r2SCAN meta-GGA gives the (001) surface of Y4SbO4I [C2/m] a γ_surf of 0.7 J/m2. r2SCAN + spin-orbit coupling gives hole carriers in trigonal HgBr2 [No. 164] a thermoelectric power at 300 K and a carrier density of 1e+18 cm⁻³ of 578 uV/K, a thermoelectric power at 300 K and a carrier density of 1e+19 cm⁻³ of 387 uV/K, a thermoelectric power at 300 K and a carrier density of 1e+20 cm⁻³ of 239 uV/K and a thermoelectric power at 300 K and a carrier density of 1e+21 cm⁻³ of 144 uV/K. GGA-PBEsol predicts that rhombohedral Sn6Si3Ge [No. 160] (external pressure of 1.5 GPa) has a lowest zone-center optical phonon frequency (negative if imaginary) of 27.77 cm^-1. r2SCAN meta-GGA gives SrInAsO [P63mc] (at 300 K) a force from third-order IFCs as % of that from second-order IFCs at classical thermal displacements of 20, a 100 × τ_4ph⁻¹/τ_total⁻¹ for heat-carrying modes of 10 and a tunnelling contribution as a percentage of thermal conductivity of 1. r2SCAN meta-GGA gives orthorhombic CsNaGeF6 [No. 57] a high-frequency dielectric constant ε_∞ of 2.00, a lattice contribution to the permittivity ε_latt of 3.78, an index of refraction of 1.42, a birefringence Δn of 0.004, a normal-incidence reflectance below the band gap of 0.030 and an electronic polarizability α_e of 8.63 Å³ per formula unit. r2SCAN meta-GGA gives Lu5Si3O [I4/mcm] an incompressibility of 81 GPa. r2SCAN meta-GGA predicts that rhombohedral SrLa2HfO6 [No. 146] (temperature: 300 K) has a phonon thermal conductivity (κ_ph) of 4.5 W m-1 K-1, a κ_L (isotopically pure) of 4.5 W m-1 K-1, a phonon thermal conductivity κ_ph in grains of size 100 nm of 2.8 W m-1 K-1, a lattice contribution to the thermal diffusivity of 2.1 mm²/s, a constant-volume heat capacity of 2.19 MJ/(m³ K) and a heat-capacity-weighted anharmonic phonon linewidth as a percentage of frequency of 3.0. r2SCAN+U gives tetragonal MnGaTaO6 [No. 102] a formation enthalpy of -2.4 eV atom⁻¹. r2SCAN meta-GGA gives Ag7AlF12 [P-1] a pressure derivative of the band gap of 24.0 meV/GPa, a theoretical band gap volume deformation potential of -1.00 eV, a theoretical hydrostatic deformation potential of the lowest direct gap (dE/d ln V) of -0.52 eV, a d ln μ/d ln V of the magnetic moment μ of -0.66 and a B of 41.5 GPa. HSE12s predicts that Mo3In [P4/mmm] has a lowest zone-center optical phonon frequency (negative if imaginary) of 124.9 cm^-1. r2SCAN with HSE06 band edges predicts that Mn on Mg's site in Mg3WO6 [R-3] (in the growth that favours it most) (remark: further charges may be stable) has a defect formation enthalpy with the Fermi energy at midgap of -0.37 eV. PBE0 gives tetragonal CsRbCa2As2 [No. 99] a theoretical smallest valence-to-conduction band gap at the same k-point of 2.906 eV. r2SCAN+rVV10 gives monoclinic Gd(SH)2Br [No. 11] a conduction-band effective mass of 0.78 m_e. r2SCAN+rVV10 predicts that BaBi2F12 [P-1] has an electron affinity of an isolated layer of 7.33 eV, a layer thickness between outermost atomic planes of 8.24 Å, an interlayer spacing in the crystal of 8.79 Å and a shortest distance between atoms in adjacent layers of 2.73 Å. r2SCAN+rVV10 gives Cmce Bi2TeO6(010) on C2221 Y3TaO7(010) an ideal work of separation of 1.65 J/m2, a minimum distance across the interface d_min of 2.11 Å and a dipole-induced potential shift at the interface of 0.44 eV. mTASK predicts that In substituting for Zn in MgZnSi2O6 [C2/c] (1 in 4) has a total spin magnetic moment of the cell of 1 μ_B and a largest local spin magnetic moment μ_spin of 0.445 μ_B. r2SCAN+rVV10 shifted to the HSE06 gap gives orthorhombic WMoS4 [No. 38] a theoretical onset energy in excess of the band gap E_g of 0.62 eV, an energy at which direct absorption first reaches 10 per micrometre of 2.26 eV, an α_dir(589 nm) of 0.00 per μm and an ideal PCE at 0.5 μm absorber thickness (direct transitions only) of 12.7 %. HSE06 hybrid DFT gives a S self-interstitial in hexagonal Na6MgS4 [No. 186] (remark: further charges may be stable) a (2+/1+) double donor level above the valence band of 0.46 eV, a (2+/1+) double donor level below the conduction band of 3.10 eV, a (1+/0) donor level above the valence band of 0.47 eV, a (1+/0) donor level below the conduction band of 3.09 eV, a (0/2-) transition level above the valence band of 2.62 eV and a (0/2-) transition level below the conduction band of 0.94 eV. BLYP predicts that helvite (Be3Mn4Si3O12S) has a G_iso of 46.9 GPa, a polycrystalline Young's modulus E of 123 GPa, a ν_iso of 0.308, an elastic stiffness constant C11 of 157 GPa, an elastic stiffness constant C12 of 81.2 GPa and an elastic stiffness constant C13 of 81.2 GPa. r2SCAN+rVV10 gives bismuth(0001) in contact with calcium tungstate (112) (remark: this method failed a lab check: a work of adhesion's change between two substrates) an ideal work of separation of 0.330 J/m2 and a work of adhesion W_ad (at most 2γ_metal) of 0.326 J/m2. r2SCAN+rVV10 predicts that gold(001) in contact with dititanium nitride (111) (remark: this method failed its lab check) has an ideal work of separation of 2.96 J/m2, a work of adhesion W_ad (at most 2γ_metal) of 2.79 J/m2 and an angle of contact of 0 degrees. r2SCAN+rVV10 gives a bct indium(101)/L12-ordered CuAu3(100) stack, fit 3 an ideal work of separation of 2.23 J/m2, a minimum distance across the interface d_min of 2.70 Å and a contact potential difference (CPD) of -0.961 eV. r2SCAN meta-GGA gives YMn3AlGe [P-6m2] a largest atomic magnetic moment of 3.54 μ_B, a magnetization of 0.00 T, an abs((N_↑ − N_↓)/(N_↑ + N_↓)) at E_F of 0.00 % and an energy of the lowest non-ferromagnetic order relative to the ferromagnetic state of -51 meV per magnetic atom. G₀W₀@r2SCAN, before the exciton gives C26H26O2N10S14 [P-1] a theoretical fundamental gap from G0W0 without electron–hole interaction of 3.24 eV. r2SCAN+rVV10 with HSE06 band edges gives single-layer zirconium nitride chloride supported on nickel disilicide (111) (remark: this method failed a lab check: a barrier's change between two contacts, against spectra) a Φ_Bn of 0.257 eV and a Φ_Bp of 2.624 eV. r2SCAN with HSE06 band edges predicts that As on the S site in orthorhombic BaRh2Ge4S6 [No. 61] (8c site at fractional coordinates (0.13, 0.22, 0.88), growth optimized for forming this defect) has an E_f(q = -1, E_F = E_VBM) of 1.70 eV. r2SCAN+rVV10 predicts that triclinic C9H13CuIN9S3 [No. 2] has a number of 1s electrons per hydrogen atom in filled states of 0.6, a band center ε_1s − E_VBM of occupied H states of -7.17 eV, a number of 3p electrons per sulfur atom in filled states of 4.1, a band center ε_3p − E_VBM of occupied S states of -4.07 eV, a number of 5p electrons per iodine atom in filled states of 5.7 and a band center ε_5p − E_VBM of occupied I states of -1.16 eV. HSE06 hybrid DFT predicts that the (11-1) surface of monoclinic Zn2Si2SbAs3 [No. 5] (terminated by SiAs over ZnAs, from the bulk band edges) has an E_vac − E_CBM of 3.9 eV. r2SCAN meta-GGA gives Mg2AgAu [P4/mmm] an elastic constant C11 of 98.1 GPa, an elastic constant C12 of 71.6 GPa, an elastic constant C13 of 70.8 GPa, an elastic constant C33 of 100 GPa, an elastic constant C44 of 54.9 GPa and an elastic constant C66 of 56.9 GPa. DFT-LDA predicts that tetragonal Ti2CoNi3Al6 [No. 107] (remark: doubtful: it includes the strain energy of another functional's geometry) has a formation enthalpy of -0.6 eV atom⁻¹. r2SCAN+rVV10 gives rhombohedral MgIn4GeSe8 [No. 160] a NN Mg–Se separation of 2.57 Å, a NN In–Se separation of 2.59 Å and a NN Ge–Se separation of 2.73 Å. r2SCAN meta-GGA gives the neutral Ca vacancy in monoclinic Ca2NbN3 [No. 15] (Ca-rich growth conditions) a ΔE_f of 5.4 eV.